First-principles data

According to r2SCAN+rVV10, Ac3NpRb4Te8 (space group R-3m) has an average QTAIM charge of Rb of 0.79 e, an average QTAIM charge of Ac of 1.92 e, an average QTAIM charge of Np of 1.72 e and an average QTAIM charge of Te of -1.33 e.

According to HSE06 with spin–orbit coupling, electron carriers in MoN2Zn (space group P63mc) has a max. power factor/τ (T = 300 K) of 17 ×10¹⁰ W/(m K² s), a max. power factor/τ (T = 600 K) of 49 ×10¹⁰ W/(m K² s) and a max. power factor/τ (T = 900 K) of 91 ×10¹⁰ W/(m K² s).

At the r2SCAN meta-GGA level, Ag5BaIn2 (space group Immm) shows an enthalpy of formation of -0.2 eV atom⁻¹.

At the r2SCAN meta-GGA level, GaLa12Si5 (space group Immm) shows a spectral reflectance R(λ) at 450 nm of 53 %, a spectral reflectance R(λ) at 550 nm of 56 %, a spectral reflectance R(λ) at 633 nm of 57 % and a spectral reflectance R(λ) at 650 nm of 58 %.

According to r2SCAN with HSE06 band edges, a substitutional vanadium impurity at the zinc site in BeO3Zn2 (space group Imm2) (remark: further charges may be stable) has a ZPL position for electron capture by a center of charge +2 of 1.83 eV, a lattice reorganization energy λ (e⁻ capture, initial q = +2) of 1.03 eV, a mean phonon energy Eph for capture of an electron by the +2 charge state of 76 meV, a Huang–Rhys factor (lower bound) for electron capture in the +2 charge state of 13.4, a classical energy barrier to non-radiative electron capture by the defect in charge state +2 of 0.16 eV and a photoluminescence peak energy for radiative recombination of a conduction-band electron with the defect in charge state +2 of 0.81 eV.

According to r2SCAN meta-GGA, CsCl-type HfPd (111) (terminated by Pd over Hf and, on the other side, terminated by Hf over Pd) has a mean surface energy γ of 1.76 J/m2 and a mean tensile surface stress averaged over in-plane directions of 2.4 N/m.

According to r2SCAN meta-GGA, Na5Y4Si4O16F (space group I-4) (at 300 K) has a κph of 1.7 W/(m K), a κ_lat without phonon-isotope scattering of 1.7 W/(m K), a κL at 100 nm grain size of 1.6 W/(m K), a phonon thermal diffusivity of 0.67 mm²/s and an isochoric heat capacity per unit volume of 2.55 MJ/(m³ K).

According to r2SCAN meta-GGA, CaGeNi (space group P21/c) has a spectral reflectance R(λ) at 450 nm of 49 %, a spectral reflectance R(λ) at 550 nm of 51 %, a spectral reflectance R(λ) at 633 nm of 54 % and a spectral reflectance R(λ) at 650 nm of 54 %.